Simulation summary

- orthorhombic ScGdO$_{3}$: HSEsol unit cell volume 243.8 Å³, number of formula units Z 4
- A15 Mo3Al [Pm-3n]: PET-OMat-S (machine-learned potential) unit cell volume 122.0 Å³, number of formula units Z 2
- Li2WTcO6 [R3]: r2SCAN+U unit cell volume (hexagonal axes) 303.0 Å³, number of formula units Z 3
- rhombohedral Zn$_{4}$CdS$_{5}$ [R3m]: PBEsol unit cell volume (hexagonal axes, 30 atoms) 608.1 Å³
- tetragonal PbMg$_{4}$Ge [P4/mmm]: PET-OMAD-S (machine-learned potential) unit cell volume 143.4 Å³, number of atoms in the cell 6, volume per atom 23.90 Å³
- bcc Ag: PBEsol unit cell volume (2 atoms) 33.51 Å³
- Ag4CuNiGe2 [Pmm2]: PBE unit cell volume (8 atoms) 128.7 Å³
- monoclinic GaIn$_{5}$As$_{2}$Sb$_{4}$ [Pm]: r2SCAN unit cell volume (12 atoms) 309.5 Å³
- orthorhombic Zn$_{2}$Hg$_{2}$STe$_{3}$ [Pmmm]: PBEsol unit cell volume 188.9 Å³, number of atoms in the cell 8
- monoclinic InTl$_{5}$I$_{6}$ [C2/m]: r2SCAN+rVV10 unit cell volume (24 atoms) 1004 Å³
- orthorhombic PtRuCr$_{2}$ [Pmmm]: SevenNet-0 (machine-learned potential) unit cell volume (4 atoms) 53.66 Å³
- monoclinic GaKH [C2/m]: SOGGA unit cell volume (Z = 4) 252.5 Å³, volume per atom 21.04 Å³
- orthorhombic Pb$_{3}$SiO$_{8}$ [Immm]: r2SCAN unit cell volume 297.8 Å³, number of atoms in the cell 24, volume per atom 12.41 Å³
- monoclinic SnCrMgLaO$_{6}$ [Pc]: r2SCAN+U unit cell volume (20 atoms) 232.8 Å³, volume per atom 11.64 Å³
- tetragonal Ag$_{2}$TiBF$_{11}$ [P$\bar{4}$]: r2SCAN+rVV10 unit cell volume (Z = 1) 200.5 Å³
- VO2F [P21/c]: r2SCAN+rVV10 unit cell volume 404.5 Å³, number of atoms in the cell 32